Calculated properties

[DFT-LDA] orthorhombic PtCu5Al6 (Cmmm, #65) (remark: doubtful: it includes the strain energy of another functional's geometry): ΔEf = -0.31 eV/atom